Simulation summary

We ran DFT (r2SCAN) on orthorhombic Gd5O12Y3 (I212121, no. 24) and found that its mean phonon frequency ⟨ω⟩ for Gd atoms is 146 1/cm, its mean phonon frequency ⟨ω⟩ for Y atoms is 192 1/cm and its mean phonon frequency ⟨ω⟩ for O atoms is 390 1/cm.

We ran DFT (r2SCAN) on orthorhombic BaN2V (Cmce, no. 64) and found that its mean phonon frequency ⟨ω⟩ for Ba atoms is 96 1/cm, its mean phonon frequency ⟨ω⟩ for V atoms is 343 1/cm and its mean phonon frequency ⟨ω⟩ for N atoms is 455 1/cm.

We ran r²SCAN+U on Ca2VO3 (P-3m1) and found that its mean phonon frequency ⟨ω⟩ for Ca atoms is 256 1/cm, its mean phonon frequency ⟨ω⟩ for V atoms is 237 1/cm and its mean phonon frequency ⟨ω⟩ for O atoms is 387 1/cm.

When tetragonal Fe4Si3Ti (P4/mmm, no. 123) is calculated with DFT (r2SCAN), the mean phonon frequency ⟨ω⟩ for Ti atoms is 313 1/cm, the mean phonon frequency ⟨ω⟩ for Fe atoms is 281 1/cm and the mean phonon frequency ⟨ω⟩ for Si atoms is 345 1/cm.

We ran DFT (r2SCAN) on monoclinic N3PSi (P21, no. 4) and found that its mean phonon frequency ⟨ω⟩ for Si atoms is 540 1/cm, its mean phonon frequency ⟨ω⟩ for P atoms is 586 1/cm and its mean phonon frequency ⟨ω⟩ for N atoms is 680 1/cm.

We ran r²SCAN+rVV10 on hexagonal CdTe (P6422, no. 181) and found that its mean phonon frequency ⟨ω⟩ for Cd atoms is 88 1/cm and its mean phonon frequency ⟨ω⟩ for Te atoms is 104 1/cm.

We ran DFT (r2SCAN) on hexagonal CoNb3S6 (P6322, no. 182) and found that its mean phonon frequency ⟨ω⟩ for Co atoms is 156 1/cm, its mean phonon frequency ⟨ω⟩ for Nb atoms is 207 1/cm and its mean phonon frequency ⟨ω⟩ for S atoms is 302 1/cm.

When rhombohedral Ge2O3 (R-3, no. 148) is calculated with r²SCAN+rVV10, the mean phonon frequency ⟨ω⟩ for Ge atoms is 237 1/cm and the mean phonon frequency ⟨ω⟩ for O atoms is 484 1/cm.

We ran DFT (r2SCAN) on orthorhombic BaGa4O7 (Pmn21, no. 31) and found that its mean phonon frequency ⟨ω⟩ for Ba atoms is 72 1/cm, its mean phonon frequency ⟨ω⟩ for Ga atoms is 252 1/cm and its mean phonon frequency ⟨ω⟩ for O atoms is 458 1/cm.

We ran r²SCAN+rVV10 on hexagonal CsS2Yb (P63/mmc, no. 194) and found that its mean phonon frequency ⟨ω⟩ for Cs atoms is 68 1/cm, its mean phonon frequency ⟨ω⟩ for Yb atoms is 101 1/cm and its mean phonon frequency ⟨ω⟩ for S atoms is 213 1/cm.

We ran DFT (r2SCAN) on orthorhombic O2Zr (Pnma, no. 62) and found that its mean phonon frequency ⟨ω⟩ for Zr atoms is 232 1/cm and its mean phonon frequency ⟨ω⟩ for O atoms is 458 1/cm.

We ran r²SCAN+U on orthorhombic Ga2O4V (Imma, no. 74) and found that its average phonon wavenumber is 377 1/cm, its Debye characteristic temperature from the first moment of the phonon spectrum is 723 K, its maximum phonon gap is 0 1/cm, its zero-point vibrational energy is 70.1 meV atom⁻¹ and its constant-volume specific heat capacity at 298 K is 0.514 J/g·K.

When monoclinic B2H4Li2O8 (P21/c, no. 14) is calculated with r²SCAN+rVV10, the mean phonon frequency ⟨ω⟩ for Li atoms is 382 1/cm, the mean phonon frequency ⟨ω⟩ for H atoms is 1705 1/cm, the mean phonon frequency ⟨ω⟩ for B atoms is 871 1/cm and the mean phonon frequency ⟨ω⟩ for O atoms is 515 1/cm.

We ran DFT (r2SCAN) on tetragonal AlCrO6Pt (P42nm, no. 102) and found that its mean phonon frequency ⟨ω⟩ for Pt atoms is 213 1/cm, its mean phonon frequency ⟨ω⟩ for Al atoms is 391 1/cm, its mean phonon frequency ⟨ω⟩ for Cr atoms is 320 1/cm and its mean phonon frequency ⟨ω⟩ for O atoms is 509 1/cm.

We ran DFT (r2SCAN) on monoclinic BiInO4 (P2/c, no. 13) and found that its average phonon wavenumber is 330 1/cm, its Debye characteristic temperature from the first moment of the phonon spectrum is 633 K, its maximum phonon gap is 32 1/cm, its zero-point vibrational energy is 61.4 meV atom⁻¹ and its constant-volume specific heat capacity at 298 K is 0.304 J/g·K.

We ran DFT (r2SCAN) on monoclinic Ag2O3S (P21/c, no. 14) and found that its mean phonon frequency ⟨ω⟩ for Ag atoms is 86 1/cm, its mean phonon frequency ⟨ω⟩ for S atoms is 516 1/cm and its mean phonon frequency ⟨ω⟩ for O atoms is 439 1/cm.